Simulation summary

## BaCuZn2F8 in P-1
r²SCAN and HSE06 results
static dielectric constant: 7

## orthorhombic Ba2GaSbS5 in No. 62, absolute temperature 600 K
r²SCAN+rVV10 results
lattice thermal conductivity within one 100 nm grain (a): 0.68 W/(m K)
lattice thermal conductivity within one 100 nm grain (b): 0.70 W/(m K)
lattice thermal conductivity within one 100 nm grain (c): 0.66 W/(m K)